Q: What does HSE06 with spin–orbit coupling give for PtSiSb (Pbca)?
A: The S_a (undoped, 300 K) is 60 uV/K, the S_a (undoped, 600 K) is 89 uV/K, the S_a (undoped, 900 K) is 73 uV/K, the intrinsic S_bb(300 K) is 426 uV/K, the intrinsic S_bb(600 K) is 208 uV/K and the intrinsic S_bb(900 K) is 120 uV/K.

Q: What does DFT-r2SCAN give for La3Ni4In4 (Immm)?
A: The cell volume per atom is 21.3 Å³/atom.